Calculated properties

Ni3Ag in Pmm2, no. 25 | r²SCAN | cell volume V (4 atoms) 49.28 Å³
TiAl3-type TaPt3 | rSCAN | cell volume V 125.1 Å³ | number of atoms in the cell 8
monoclinic NaSbS2 in C2/c | HSE06+D3 | cell volume V 356.2 Å³ | number of atoms in the cell 16
PtS2 in R-3m | r²SCAN+rVV10 | cell volume V (hexagonal axes, Z = 3) 178.7 Å³
Ca2TiO4 in I4/mmm, no. 139 | PBEsol | cell volume V 171.8 Å³ | number of atoms in the cell 14 | volume per atom 12.27 Å³
BaGeSb in P-6m2, no. 187 | PBEsol+D3(BJ) | cell volume V (Z = 1) 90.25 Å³
C32H36AsClNO4Rh in P1, no. 1 | r²SCAN+rVV10 | cell volume V 716.7 Å³ | number of atoms in the cell 76
CaMn2Ge2H in P4/mmm | r²SCAN | cell volume V 94.08 Å³ | number of atoms in the cell 6
ThFe2B2 in I4/mmm | r²SCAN | cell volume V (Z = 2) 130.2 Å³
Ca8AsP3I4 in R-3m | r²SCAN+rVV10 | cell volume V (hexagonal axes, 48 atoms) 1417 Å³
BaRh2B2 in I4/mmm, no. 139 | PBEsol | cell volume V (10 atoms) 171.2 Å³
Pb2BiNbO6 in Pmm2 | rev-vdW-DF2 | cell volume V (Z = 1) 169.8 Å³